TiAlScO5 (Pbam, orthorhombic)
functional: r2SCAN meta-GGA
net spin moment: 0.00 μB per atom

ZnCdMgO3 (P4/nmm, tetragonal)
functional: r2SCAN meta-GGA
net spin moment: 0.00 μB per atom

GaCo6B2 (Immm, orthorhombic)
functional: r2SCAN meta-GGA
net spin moment: 0.82 μB per atom

MnFe6Al5 (Cmmm), (010) surface, 18.0 Å film
functional: DFT (PBEsol)
net spin moment: 0.52 μB per atom

Sc4Nb4MoC4N5 (P-3m1)
functional: DFT (PBEsol)
net spin moment: 0.00 μB per atom

AlY2N3 (Pnma, orthorhombic)
functional: r2SCAN meta-GGA
net spin moment: 0.00 μB per atom

ZrInNiSe3 (Cmcm, orthorhombic)
functional: r2SCAN meta-GGA
net spin moment: 0.00 μB per atom

SnSc2S4 (P2/m, monoclinic)
functional: r2SCAN meta-GGA
net spin moment: 0.00 μB per atom

PdCoZr4 (P4/mmm, tetragonal)
functional: rev-vdW-DF2
net spin moment: 0.06 μB per atom

Al2AuTi (P4/mmm, tetragonal)
functional: r2SCAN meta-GGA
net spin moment: 0.00 μB per atom

FeMn3Ge2F12 (C2, monoclinic), at the lattice parameters of Mn3FeSn2F12
functional: rev-vdW-DF2+U
net spin moment: 1.06 μB per atom

SiAs2Se7 (P21/c, monoclinic)
functional: r2SCAN+rVV10
net spin moment: 0.00 μB per atom

TlZn16Ge8Si8As31 (P1, triclinic)
functional: r2SCANh
net spin moment: 0.00 μB per atom

RuBa3LiO6 (R-3c, rhombohedral)
functional: r2SCAN meta-GGA
net spin moment: 0.00 μB per atom

ZnNi2Ge (Fm-3m, cubic)
functional: HSE06 hybrid DFT
net spin moment: 0.00 μB per atom

Zr4CuO2 (Cmcm)
functional: r2SCAN meta-GGA
net spin moment: 0.00 μB per atom

Cu2VO3(AsO4) (Cm)
functional: r2SCAN meta-GGA
net spin moment: 0.00 μB per atom

In6SbO12 (R-3, rhombohedral)
functional: r2SCAN meta-GGA
net spin moment: 0.05 μB per atom

Cr2Se2ClI (Pmm2, orthorhombic), +3% (001) biaxial strain
functional: r2SCAN meta-GGA
net spin moment: 1.00 μB per atom

half-Heusler SnNiZr
functional: r2SCAN+rVV10
net spin moment: 0.00 μB per atom

Fe8Mn (R-3, rhombohedral)
functional: r2SCAN meta-GGA
remark: the magnetic order is undecided
net spin moment: 2.76 μB per atom

ZrTaV2Se6 (P21/m)
functional: r2SCAN+rVV10
remark: the magnetic order is undecided
net spin moment: 0.34 μB per atom

GaV6As (Pm-3, cubic)
functional: r2SCAN meta-GGA
net spin moment: 0.14 μB per atom

Co15Ti2Y2 (R-3m, rhombohedral)
functional: r2SCAN meta-GGA
net spin moment: 1.12 μB per atom